First-principles data

| Crystal | Space group | Theory | Result |
|---|---|---|---|
| tetragonal Au₈In | No. 139 | SOGGA | unit cell volume 308.0 Å³; number of atoms in the cell 18 |
| tetragonal TiW | No. 139 | DFT-r2SCAN | cell volume 258.2 Å³; number of formula units Z 8 |
| NbMoSeTe3 | P3m1 | r2SCAN+rVV10 | unit-cell volume 152.3 Å³; number of atoms in the cell 6 |
| cubic Mg₃Ga | No. 221 | r2SCAN+SOC | conventional cell volume 80.30 Å³; number of atoms in the cell 4; volume per atom 20.07 Å³ |